Computed values

InTaS2 (space group #187) was studied in GGA-PBEsol, where its magnetic moment per formula unit equals 0.00 μB.
Within r²SCAN, CuPt11O16 (space group #121) (remark: the magnetic order is undecided) is found to have a net magnetic moment of 0.33 μB per formula unit.
HfMn6Ge6 (space group P6/mmm) was studied in r²SCAN (remark: other calculations of this phase find no net moment), where its total magnetic moment equals 12.80 μB/formula unit.
MnFeS2 (space group #115) was studied in DFT-LDA, where its net moment per formula unit equals 0.69 μB.
Within r²SCAN, V4O5 (space group #87) is found to have a total magnetic moment of 0.00 μB per formula unit.
Within r2SCAN+rVV10, UO2(SO4) (space group #15) is found to have a total magnetic moment of 0.00 μB/formula unit.
Within r²SCAN, MgPd6Sn (space group P4/mmm) is found to have a magnetic moment of 0.00 μB/formula unit.
PbInFeF6 (space group #156) was studied in LDA+U (remark: another spin order may be lower), where its magnetic moment equals 5.00 μB/formula unit.
Na4Zn2FeCuF12 (space group #8) was studied in GGA-PBEsol (remark: doubtful; another spin order may be lower), where its total magnetic moment per formula unit equals 5.0 μB.
Within r²SCAN, Eu3PbO (space group #221) is found to have a net moment per formula unit of 21.02 μB.
Within r²SCAN, Sn5As6 (space group #160) is found to have a net magnetic moment of 0.00 μB/formula unit.
Y3Cu2 (space group #127) was studied in GGA-PBE, where its total spin moment equals 0.00 μB per formula unit.
Within GGA-PBE, VOBr (space group R-3) is found to have a net moment of 2.00 μB/formula unit.
Within r2SCAN+rVV10, LaTiSbS6 (space group #62) is found to have a total spin moment per formula unit of 0.00 μB.
Within r²SCAN, Ir3Co5 (space group I-4m2) (remark: another spin order may be lower) is found to have a magnetic moment per formula unit of 11.80 μB.
Within DFT-LDA, Ce15B8N25 (space group R-3c) is found to have a net magnetic moment of 0.00 μB per formula unit.
Within HISS, SrPdMnSi2 (space group #22) (remark: another spin order may be lower) is found to have a magnetic moment per formula unit of 4.29 μB.
Cu4CrS4 (space group #121) was studied in r²SCAN, where its magnetic moment equals 2.00 μB per formula unit.
BaMnO3 (space group #186) was studied in rev-vdW-DF2 (remark: in its own antiferromagnetic order), where its total spin moment per formula unit equals 0.00 μB.
Within r2SCAN+D4, GaSeBr (space group #156) is found to have a magnetic moment of 0.00 μB/formula unit.
Within r²SCAN, Ta4PtP (space group #124) is found to have a total spin moment of 0.00 μB per formula unit.
Within GGA-PBEsol, CaTi2N3 (space group #164) is found to have a net magnetic moment of 0.00 μB/formula unit.
Within PBEsol+SOC, DyAsO4 (space group #141) (remark: other calculations of this phase find no net moment) is found to have a magnetic moment per formula unit of 4.91 μB.
Within DFT-LDA, TaCo2 (space group #227) is found to have a total spin moment of 0.36 μB per formula unit.
CrVO4 (space group #65) was studied in DFT-LDA, where its magnetic moment equals 2.88 μB per formula unit.
Within r²SCAN, CeGd2As3 (space group P-3m1) (remark: the magnetic order is undecided) is found to have a total spin moment of 0.00 μB per formula unit.
Ca3Ag8 (space group #229) was studied in r²SCAN, where its net magnetic moment equals 0.00 μB/formula unit.
Within r²SCAN, KBaScWO6 (space group F-43m) is found to have a magnetic moment of 0.00 μB/formula unit.
MgAl6P6Te (space group #173) was studied in r²SCAN, where its net moment per formula unit equals 0.00 μB.
Within r²SCAN, TiTa3N6 (space group #5) is found to have a total magnetic moment of 0.00 μB per formula unit.
RbAgTe (space group #194) was studied in r2SCAN+rVV10, where its magnetic moment equals 0.00 μB/formula unit.
GeS2 (space group #137) was studied in r²SCAN, where its magnetic moment equals 0.00 μB/formula unit.